orthorhombic Cs2PuO3 [Cmc21] by DFT-r2SCAN → valence band effective density of states N_v at 300 K 8.9e+20 cm⁻³, E(VB) − E(VB−1) in the spin channel of the valence-band maximum 0.10 eV, depth of the opposite-spin valence-band top below the VBM 0.00 eV
monoclinic vanadium(IV) oxyfluoride [Cc] by r²SCAN+U → valence band effective density of states N_v at 300 K 8.2e+20 cm⁻³, E(VB) − E(VB−1) in the spin channel of the valence-band maximum 0.00 eV, depth of the opposite-spin valence-band top below the VBM 0.16 eV
rhombohedral Gd6TcO12 [R-3] by DFT-r2SCAN → valence band effective density of states N_v at 300 K 1e+21 cm⁻³, E(VB) − E(VB−1) in the spin channel of the valence-band maximum 0.84 eV, depth of the opposite-spin valence-band top below the VBM 0.92 eV
NaPa2UO8 [F222] by DFT-r2SCAN → valence band effective density of states N_v at 300 K 7.6e+20 cm⁻³, E(VB) − E(VB−1) in the spin channel of the valence-band maximum 1.81 eV, depth of the opposite-spin valence-band top below the VBM 1.87 eV
RaAm(PO4)2 [C2/c] by DFT-r2SCAN → valence band effective density of states N_v at 300 K 6.9e+20 cm⁻³, E(VB) − E(VB−1) in the spin channel of the valence-band maximum 0.00 eV, depth of the opposite-spin valence-band top below the VBM 0.46 eV
lacunar spinel AlMo4S8 [F-43m] by DFT-r2SCAN → valence band effective density of states N_v at 300 K 2.9e+20 cm⁻³, E(VB) − E(VB−1) in the spin channel of the valence-band maximum 0.03 eV, depth of the opposite-spin valence-band top below the VBM 0.09 eV
Pb2Cu7(AsO4)6 [P-1] by DFT-r2SCAN → valence band effective density of states N_v at 300 K 6e+20 cm⁻³, E(VB) − E(VB−1) in the spin channel of the valence-band maximum 0.01 eV, depth of the opposite-spin valence-band top below the VBM 0.12 eV
tetragonal Eu2MgWO6 [I4/m] by DFT-r2SCAN → valence band effective density of states N_v at 300 K 3.2e+21 cm⁻³, E(VB) − E(VB−1) in the spin channel of the valence-band maximum 0.00 eV
monoclinic Ca3Mn2Si4O14 [C2/c] by r²SCAN+U → valence band effective density of states N_v at 300 K 8.6e+20 cm⁻³, E(VB) − E(VB−1) in the spin channel of the valence-band maximum 0.00 eV, depth of the opposite-spin valence-band top below the VBM 0.67 eV
triclinic C12H10Cu3N36O2 [P-1] by r²SCAN+rVV10 → valence band effective density of states N_v at 300 K 8.1e+20 cm⁻³, E(VB) − E(VB−1) in the spin channel of the valence-band maximum 0.34 eV, depth of the opposite-spin valence-band top below the VBM 0.31 eV
monoclinic BaVWO6 [C2] by r²SCAN+U → valence band effective density of states N_v at 300 K 7.8e+20 cm⁻³, E(VB) − E(VB−1) in the spin channel of the valence-band maximum 1.46 eV, depth of the opposite-spin valence-band top below the VBM 1.47 eV
LiPaVO5 [C2/c] by DFT-r2SCAN → valence band effective density of states N_v at 300 K 5.4e+19 cm⁻³, E(VB) − E(VB−1) in the spin channel of the valence-band maximum 0.03 eV
tetragonal LiCaWF8 [I-4] by r²SCAN+U → valence band effective density of states N_v at 300 K 1.4e+21 cm⁻³, E(VB) − E(VB−1) in the spin channel of the valence-band maximum 2.33 eV, depth of the opposite-spin valence-band top below the VBM 2.42 eV
monoclinic GaV3O8 [Cm] by r²SCAN+U → valence band effective density of states N_v at 300 K 8.5e+19 cm⁻³, E(VB) − E(VB−1) in the spin channel of the valence-band maximum 0.17 eV, depth of the opposite-spin valence-band top below the VBM 1.86 eV
tetragonal MnTiMoO6 [P42nm] by r²SCAN+U → valence band effective density of states N_v at 300 K 3.5e+20 cm⁻³, E(VB) − E(VB−1) in the spin channel of the valence-band maximum 0.00 eV, depth of the opposite-spin valence-band top below the VBM 0.82 eV
monoclinic Tl3UNp2Te6 [C2/m] by r²SCAN+rVV10 → valence band effective density of states N_v at 300 K 1.5e+19 cm⁻³, E(VB) − E(VB−1) in the spin channel of the valence-band maximum 0.08 eV, depth of the opposite-spin valence-band top below the VBM 0.61 eV